Formula & Space group & System & Functional & Result & measured \\
\hline
Sr$_{5}$Se$_{4}$S & I4/mmm & at 600 K & r²SCAN+rVV10 & cubic forces at classical thermal displacements percent of harmonic 24; four phonon percent of heat carrying phonons scattering 20; tunnelling percent of conductivity 8 & - \\
Rh$_{2}$Cu$_{3}$Zn$_{3}$ & Pmmm & - & r2SCAN & nearest neighbours (Cu–Cu) 2.55 Å; nearest neighbours (Rh–Zn) 2.56 Å; nearest neighbours (Cu–Zn) 2.58 Å & - \\
YbNi$_{2}$Ge$_{2}$ & I4/mmm & (0 0 1) surface, terminated by Ge over 2 Ni and, on the other side, terminated by Yb over Ge & r2SCAN & mean surface energy 1.38 J/m²; mean tensile surface stress averaged over directions 0.4 N/m & - \\
B1 TlCl & - & -2% biaxial strain in the (110) plane & PBEsol & static dielectric constant 18.8 & unstrained TlCl (cubic, Pm-3m): static permittivity 32.7 \\
tetragonal TlS & I4/mcm & - & r²SCAN+rVV10 & elastic constant (C11) 53.9 GPa; elastic constant (C12) 18.2 GPa; elastic constant (C13) 19.0 GPa; elastic constant (C33) 91.8 GPa; elastic constant (C44) 11.0 GPa; elastic constant (C66) 12.1 GPa & - \\
Ni$_{2}$Rh$_{4}$Sn$_{2}$B & I4/mmm & neutral Sn vacancy, Sn-rich & r2SCAN & unrelaxed formation energy 3.56 eV & - \\
Mg$_{3}$PdP$_{2}$ & P$\bar{4}$m2 & - & HSE06 & calculated least direct gap 0.98 eV & - \\
In$_{3}$Al$_{2}$Sb$_{5}$ & Imm2 & - & LDA & calculated band gap 0.15 eV & - \\